Computed values

[DFT-HSE06] Sn₂ZnBeAs₄ [I4̄2m]: total magnetic moment = 0.00 μB per formula unit
[r²SCAN+U] W₈Cu₇AcO₃₂ [C2] (remark: the magnetic order is undecided): total magnetic moment = 6.00 μB per formula unit
[DFT-r2SCAN] Ni3Si2 [Pmma]: total magnetic moment = 0.00 μB per formula unit
[DFT-r2SCAN] RhBiTe [P2₁3]: total magnetic moment = 0.00 μB per formula unit
[DFT-r2SCAN] RhSbAs [P2₁/c]: total magnetic moment = 0.00 μB per formula unit
[r²SCAN+rVV10] bunsenite (nickel(II) oxide): total magnetic moment = 0.00 μB per formula unit
[DFT-r2SCAN] AlCr₂ScO₆ [R3]: total magnetic moment = 6.0 μB per formula unit
[rSCAN] V2SSe2 [P-3m1] (remark: another spin order may be lower): total magnetic moment = 4.0 μB per formula unit
[DFT-HSE06] CaMg2NiSe4 [Fmmm]: total magnetic moment = 0.00 μB per formula unit
[r²SCAN+rVV10] AlInLiSbO₆ [Pna2₁]: total magnetic moment = 0.00 μB per formula unit
[DFT-r2SCAN] GaZnCuS₃ [C222₁]: total magnetic moment = 0.00 μB per formula unit
[AM05] Al₃Ir₂Mn [P4/mmm] (remark: other calculations of this phase find no net moment): total magnetic moment = 1.57 μB per formula unit
[DFT-r2SCAN] Pt₁₇Co₁₂ [I4̄3m]: total magnetic moment = 31.90 μB per formula unit
[DFT-r2SCAN] ZnCoFe [I4mm]: total magnetic moment = 4.60 μB per formula unit
[r²SCAN+U+rVV10] NiCu₂O₄ [C2/c]: total magnetic moment = 0.00 μB per formula unit
[DFT-r2SCAN] ZnCoZrSc [P4mm] (remark: other calculations of this phase find no net moment): total magnetic moment = 0.80 μB per formula unit
[DFT-r2SCAN] Ta₂Ni₄O₉ [P3̄c1]: total magnetic moment = 0.00 μB per formula unit
[r²SCAN+U] double perovskite TaCrCa₂O₆: total magnetic moment = 0.00 μB per formula unit
[r²SCAN+rVV10] CuCoCa₂O₄ [Cmmm] (remark: doubtful; another spin order may be lower): total magnetic moment = 2.01 μB per formula unit
[DFT-HSE06] TiAl3-type Pd₃Ta: total magnetic moment = 0.18 μB per formula unit
[r²SCAN+U] VRu₂O₄F₂ [Cmmm] (remark: the magnetic order is undecided): total magnetic moment = 0.00 μB per formula unit
[r²SCAN+rVV10] In₂BaTe₂S₂ [Cccm]: total magnetic moment = 0.00 μB per formula unit
[DFT-r2SCAN] B19 MoIr [Pmma]: total magnetic moment = 0.00 μB per formula unit
[r²SCAN+U] Li2CoMn7Fe2W4O24 [P1] (remark: the magnetic order is undecided): total magnetic moment = 28.0 μB per formula unit